Simulation summary

Crystal  Symmetry  Method  Result
ZrGeF6  P2/c  r2SCAN+rVV10 and r2SCAN  electron Fröhlich parameter αe 12.5; hole Fröhlich coupling constant 8.21; mean energy of the longitudinal polar phonons 46 meV
Ti₄InSnN₂  P6̄m2, no. 187  r2SCAN  CIELAB lightness L* 78; a* -1; CIE 1976 b* coordinate 6; CIELAB chroma C* 6